Computed values

formula & symmetry & method & result \\
\hline
trigonal Pd2AuSn2 & P3m1, trigonal & DFT-r2SCAN & elastic stiffness C11 150 GPa; elastic stiffness C12 110 GPa; elastic stiffness C13 86.4 GPa; elastic stiffness C33 164 GPa; elastic stiffness C44 11.4 GPa; elastic stiffness C14 -6.0 GPa \\
tetragonal CaY2Sn9 & P4/mmm, tetragonal & DFT-r2SCAN & elastic stiffness C11 74.6 GPa; elastic stiffness C12 48.3 GPa; elastic stiffness C13 49.8 GPa; elastic stiffness C33 74.3 GPa; elastic stiffness C44 29.3 GPa; elastic stiffness C66 30.0 GPa \\
monoclinic BaLaMnN4 & P21/m, monoclinic & DFT-r2SCAN & elastic stiffness C44 26.7 GPa; elastic stiffness C55 29.2 GPa; elastic stiffness C66 22.3 GPa; elastic stiffness C15 -21.7 GPa; elastic stiffness C25 1.4 GPa; elastic stiffness C35 -8.9 GPa \\
triclinic U3O8(OH)2 & P-1, triclinic & DFT-r2SCAN & elastic stiffness C24 -1.1 GPa; elastic stiffness C25 9.9 GPa; elastic stiffness C26 -27.7 GPa; elastic stiffness C34 0.7 GPa; elastic stiffness C35 34.5 GPa; elastic stiffness C36 -21.9 GPa \\
triclinic C12H8O14Sr2 & P-1, triclinic & r2SCAN+rVV10 & elastic stiffness C44 43.9 GPa; elastic stiffness C55 11.4 GPa; elastic stiffness C66 8.4 GPa; elastic stiffness C14 1.5 GPa; elastic stiffness C15 -2.7 GPa; elastic stiffness C16 1.1 GPa \\
triclinic Zr13Fe2 & P-1, triclinic & DFT-r2SCAN & elastic stiffness C11 146 GPa; elastic stiffness C12 64.2 GPa; elastic stiffness C13 64.8 GPa; elastic stiffness C22 140 GPa; elastic stiffness C23 70.6 GPa; elastic stiffness C33 143 GPa \\
Hg2PCl2 & C2/m & r2SCAN+rVV10 & elastic stiffness C11 70.4 GPa; elastic stiffness C12 54.0 GPa; elastic stiffness C13 40.8 GPa; elastic stiffness C22 79.5 GPa; elastic stiffness C23 42.0 GPa; elastic stiffness C33 115 GPa \\
monoclinic cobalt tetrafluoroborate & C2/c, monoclinic & r2SCAN+U+rVV10 & elastic stiffness C44 10.9 GPa; elastic stiffness C55 15.4 GPa; elastic stiffness C66 10.8 GPa; elastic stiffness C15 -9.5 GPa; elastic stiffness C25 -1.2 GPa; elastic stiffness C35 1.0 GPa \\
monoclinic NaCu(SO4)F & C2/c, monoclinic & DFT-r2SCAN & elastic stiffness C44 20.4 GPa; elastic stiffness C55 20.2 GPa; elastic stiffness C66 19.7 GPa; elastic stiffness C15 3.7 GPa; elastic stiffness C25 -8.7 GPa; elastic stiffness C35 -17.6 GPa \\
orthorhombic SrCaAg6 & Pmm2, orthorhombic & DFT-r2SCAN & elastic stiffness C44 16.4 GPa; elastic stiffness C55 21.0 GPa; elastic stiffness C66 27.1 GPa \\
monoclinic TaSb3O8 & Pc, monoclinic & DFT-r2SCAN & elastic stiffness C11 155 GPa; elastic stiffness C12 57.7 GPa; elastic stiffness C13 41.8 GPa; elastic stiffness C22 208 GPa; elastic stiffness C23 23.1 GPa; elastic stiffness C33 216 GPa \\
orthorhombic vanadium pentafluoride & P212121, orthorhombic & r2SCAN+rVV10 & elastic stiffness C44 9.2 GPa; elastic stiffness C55 10.6 GPa; elastic stiffness C66 11.5 GPa \\
C5H7BClNO2 & Pc & r2SCAN+rVV10 & elastic stiffness C11 31.3 GPa; elastic stiffness C12 18.1 GPa; elastic stiffness C13 12.6 GPa; elastic stiffness C22 29.4 GPa; elastic stiffness C23 6.3 GPa; elastic stiffness C33 24.6 GPa \\
cubic MnInCr4Se8 & F-43m, cubic & DFT-r2SCAN & elastic stiffness C11 85.6 GPa; elastic stiffness C12 60.2 GPa; elastic stiffness C44 34.4 GPa \\
RuCu2Al3 & P4/mmm & DFT-r2SCAN & elastic stiffness C11 253 GPa; elastic stiffness C12 129 GPa; elastic stiffness C13 108 GPa; elastic stiffness C33 239 GPa; elastic stiffness C44 114 GPa; elastic stiffness C66 115 GPa \\
triclinic Rb2H7P3O9 & P-1, triclinic & DFT-r2SCAN & elastic stiffness C11 36.2 GPa; elastic stiffness C12 10.9 GPa; elastic stiffness C13 12.0 GPa; elastic stiffness C22 20.9 GPa; elastic stiffness C23 14.2 GPa; elastic stiffness C33 28.7 GPa \\